Computed values

* 2H-VTe2 [P63/mmc]: r2SCAN+rVV10 volume of the unit cell (6 atoms) 158.1 Å³
* Sn2CSi5 [Cmm2]: PET-OMat-S (machine-learned potential) unit cell volume (Z = 2) 331.8 Å³
* Ag2CdSiS2Se2 [Fmm2]: HSE06 cell volume V (32 atoms) 772.9 Å³, volume per atom 24.15 Å³
* CsScCl4 [P42/nmc]: PBEsol unit cell volume 444.0 Å³, number of atoms in the cell 12, volume per atom 37.00 Å³
* K3Mg2CoF9 [P-3m1]: r2SCAN+U volume of the unit cell 193.4 Å³, number of atoms in the cell 15
* Co9P4 [Pm-3m]: r2SCAN cell volume V 141.2 Å³, number of atoms in the cell 13, volume per atom 10.86 Å³
* In5SnSb3Te [P1]: r2SCAN+rVV10 volume of the unit cell (Z = 1) 352.5 Å³
* Li3Sb(OH)6Cl2 [C2]: r2SCAN+rVV10 conventional cell volume (Z = 2) 388.8 Å³, volume per atom 10.80 Å³
* Zr8Pt2AgAu [I4/mmm]: EAM (force field) conventional cell volume 513.5 Å³, number of formula units Z 2
* Li2CP2 [I4/mmm]: PBEsol volume of the conventional unit cell (10 atoms) 235.2 Å³, volume per atom 23.52 Å³
* trigonal Se [P3121]: r2SCAN+D3(BJ) cell volume 81.02 Å³, number of atoms in the cell 3
* Ag4SiGeTe6 [Cm]: PBEsol cell volume V 716.3 Å³, number of formula units Z 2, volume per atom 29.85 Å³
* SrCu2Te2 [I4/mmm]: PBEsol+D3 unit cell volume 232.2 Å³, number of formula units Z 2
* Y2Zn2NiPtGe4 [C222]: PET-OMat-S (machine-learned potential) unit cell volume 355.0 Å³, number of atoms in the cell 20, volume per atom 17.75 Å³
* CdSnCu2O4 [Pmm2]: PBEsol (remark: doubtful) unit cell volume (8 atoms) 117.2 Å³
* Zn2CdO3 [Cmc21]: PBEsol volume of the unit cell 312.7 Å³, number of atoms in the cell 24, volume per atom 13.03 Å³